spinel MnFe2O4: theory against experiment

Net moment: calculated: DFT-PBE 0.714 μB/atom; SCAN 0.714 μB/atom; DFT (LDA) 0.68 μB/atom; rVV10 0.714 μB/atom; DFT-PBEsol 0.714 μB/atom; PBE0 0.714 μB/atom; optB86b-vdW+U 0.714 μB/atom; rev-vdW-DF2 0.714 μB/atom; DFT-r2SCAN 0.714 μB/atom; r²SCAN+U 0.714 μB/atom; optB86b-vdW 0.714 μB/atom; DFT-HSE06 0.714 μB/atom; optB88-vdW 0.714 μB/atom; AM05 0.714 μB/atom | expt.: 0.714 μB (saturation moment per atom, spinel, 0 K); 0.629 μB (saturation moment per atom, spinel); 0.657 μB (saturation moment per atom, spinel, 0 K); 0.65 μB (saturation moment per atom, spinel, about 80% normal spinel)
Formation energy: calculated: DFT-PBEsol -1.335 eV/atom; DFT-r2SCAN -1.788 eV/atom; PBE0 -1.862 eV/atom; HSEsol -1.893 eV/atom; PBE+U -1.843 eV/atom; vdW-DF3-opt2 -1.495 eV/atom; BEEF-vdW -1.428 eV/atom; DFT-PBE -1.332 eV/atom; vdW-DF2 -1.652 eV/atom; rev-vdW-DF2 -1.471 eV/atom; BLYP -1.473 eV/atom; r²SCAN0 -2.133 eV/atom; revPBE -1.243 eV/atom; DFT-HSE06 -1.852 eV/atom | expt.: -1229 kJ/mol, or -1.8194 eV/atom (formation enthalpy, 298 K); -292.8 kcal/mol, or -1.814 eV/atom (formation enthalpy, spinel, 298 K, galvanic cell EMF); -1226 kJ/mol, or -1.815 eV/atom (formation enthalpy, cubic, 298 K)
Static dielectric constant: calculated: PBE0 18.2; HSEsol 17.6; DFT-HSE06 18; PBE+U 20; r²SCAN+U and HSE06 16.5; r²SCAN+U, with HSE06's ε∞ 16.5; B3LYP 23.5 | expt.: 9.3 (polycrystal, 298 K); 15 (jacobsite, mineral, radio to microwave frequency)
Thermal expansion at 300 K: calculated: r²SCAN+U+rVV10 6.1 10⁻⁶/K; r²SCAN+U, quasi-harmonic to first order 6.4 10⁻⁶/K; r²SCAN+U 6.4 10⁻⁶/K; r²SCAN+U+rVV10, quasi-harmonic to first order 6 10⁻⁶/K | expt.: 12.5 10⁻⁶/K (298 to 1073 K); 12.11 10⁻⁶/K (spinel)
Curie temperature: calculated: DFT-r2SCAN 668 K | expt.: 573 K (spinel, about 80% normal spinel); 575 K; 568 K (spinel); 585 K (spinel, single crystal, rapidly cooled from melting point)
Density: calculated: DFT-HSE06 4.97 g/cm³; r²SCAN+U 4.93 g/cm³; r²SCAN+U+rVV10 4.97 g/cm³; r²SCAN+rVV10 5.11 g/cm³; DFT-r2SCAN 5.06 g/cm³; DFT-PBE 5.08 g/cm³ | expt.: 4760 kg/m³, or 4.76 g/cm³ (jacobsite); 5.1 g/cm³ (jacobsite); 5 g/cm³ (spinel, 293 K)